First-principles data

Sc$_6$PdSn$_2$ (#189)
functional: r2SCAN
total spin magnetization with SOC: 3.75 μB per formula unit

La7C3I10 (P-1)
functional: r²SCAN+rVV10
total spin magnetization with SOC: 0.19 μB per formula unit

ZrTa$_4$Ru$_5$ (#123)
functional: r2SCAN
total spin magnetization with SOC: 0.39 μB per formula unit

Ba$_6$Si$_2$Sb (#71)
functional: r2SCAN
total spin magnetization with SOC: 0.66 μB per formula unit

Y$_8$Ge$_5$Bi (#82)
functional: r2SCAN
total spin magnetization with SOC: 0.84 μB per formula unit

Ti$_5$GaTe$_2$ (#140)
functional: r2SCAN
total spin magnetization with SOC: 0.70 μB per formula unit

CuIr$_2$O$_6$ (#150)
functional: r2SCAN
total spin magnetization with SOC: 1.78 μB per formula unit

La$_4$NiTe (#11)
functional: r2SCAN
total spin magnetization with SOC: 0.00 μB per formula unit

Ba$_{14}$SrPt (#38)
functional: r2SCAN
total spin magnetization with SOC: 0.40 μB per formula unit

Sc$_8$NiSn$_2$ (#12)
functional: r2SCAN
total spin magnetization with SOC: 1.77 μB per formula unit

La$_3$Pt (#63)
functional: r2SCAN
total spin magnetization with SOC: 0.05 μB per formula unit

Ni$_4$PtAl (#12)
functional: r2SCAN
total spin magnetization with SOC: 2.31 μB per formula unit

Sc2BiTe (R3m)
functional: r²SCAN+rVV10
total spin magnetization with SOC: 0.64 μB per formula unit

Y2Ni3PtGe4 (P-4m2)
functional: r2SCAN
total spin magnetization with SOC: 0.78 μB per formula unit

Tl$_2$AuSn$_3$S$_8$ (#160)
functional: r²SCAN+rVV10
total spin magnetization with SOC: 0.40 μB per formula unit

ThNb$_3$O$_9$ (#11)
functional: r2SCAN
total spin magnetization with SOC: 1.00 μB per formula unit

Y$_8$IrZn$_2$ (#12)
functional: r2SCAN
total spin magnetization with SOC: 0.34 μB per formula unit

monoclinic Ca6AuN (C2/m, No. 12)
functional: r²SCAN+rVV10
total spin magnetization with SOC: 0.27 μB per formula unit

Rb2BaPu3O12 (P-1)
functional: r²SCAN+U
total spin magnetization with SOC: 1.88 μB per formula unit